DFT results

Within r²SCAN, B$_{10}$CaH$_4$Li$_4$O$_{20}$ (Pnc2) is found to have a convex hull distance ΔE$_{hull}$ of 2 meV atom⁻¹, a cohesive energy (E$_{coh}$) of 5.92 eV per atom and a mass density of 2.44 g/cm^3.
Within r²SCAN+rVV10, Cs$_4$Sn$_3$SrTe$_9$ (R3) is found to have a convex hull distance ΔE$_{hull}$ of 0.0 meV atom⁻¹, a cohesive energy (E$_{coh}$) of 3.14 eV per atom, a mass density of 4.90 g/cm^3 and a DFT+SOC formation energy of -0.905 eV per atom.